Calculated properties

## Al1 Ba1 Mg1 (space group I4/mmm), +2% strain along the [110] axis, no transverse cell relaxation
HSE06 results
lowest Γ-point phonon frequency excluding acoustic modes (imaginary reported as negative): 67.25 cm⁻¹